DFT results

formula & method & remark & Allen-Feldman thermal conductivity at 300 K [W/(m K)] & thermal diffusivity at 300 K [mm²/s] \\
\hline
a-C69N13Si11O7 (3.003 g/cm3) & r2SCAN+rVV10 & a learned potential made the glass; the glass is under strong stress; the alloy has partly unmixed; this method failed its lab check; its conductivities tend to be low & 1.65 & 0.780 \\
a-Si0.55Y0.36Ca0.09O0.64N0.72 & r2SCAN+rVV10 & a learned potential made the glass; this method failed its lab check; its conductivities tend to be low & 0.793 & 0.378 \\
a-ZnO-In2O3-ZrO2 (molar ratio 54.4:18.3:27.2) & r2SCAN+rVV10 & a learned potential made the glass; this method failed its lab check; its conductivities tend to be low & 0.871 & 0.331 \\
amorphous La78Ta14Zr8 oxide & r2SCAN+rVV10 & a learned potential made the glass; this method failed its lab check; its conductivities tend to be low & 0.713 & 0.334 \\
amorphous Ba45Te55 oxide & r2SCAN+rVV10 & a learned potential made the glass; this method failed its lab check; its conductivities tend to be low & 0.369 & 0.211 \\
amorphous Ta59La41 oxide & r2SCAN+rVV10 & a learned potential made the glass; this method failed its lab check; its conductivities tend to be low & 0.677 & 0.307 \\
a-Te47S21Sb17Ge15 & r2SCAN+rVV10 & a learned potential made the glass; this method failed its lab check; its conductivities tend to be low & 0.133 & 0.111 \\
a-Si0.89Al0.11O0.51N0.95 & r2SCAN+rVV10 & a learned potential made the glass; this method failed its lab check; its conductivities tend to be low & 1.30 & 0.630 \\
a-Sb52Se21Te14S13 & r2SCAN+rVV10 & a learned potential made the glass; this method failed its lab check; its conductivities tend to be low & 0.160 & 0.126 \\
a-HfO2-SiO2 (molar ratio 70:30) & r2SCAN+rVV10 & a learned potential made the glass; this method failed its lab check; its conductivities tend to be low & 0.688 & 0.300 \\
amorphous Hf46Al26La15Zr13 oxynitride with 34% N & r2SCAN+rVV10 & a learned potential made the glass; this method failed its lab check; its conductivities tend to be low & 0.747 & 0.323 \\
a-Te57As25Se18 & r2SCAN+rVV10 & a learned potential made the glass; this method failed its lab check; its conductivities tend to be low & 0.131 & 0.108 \\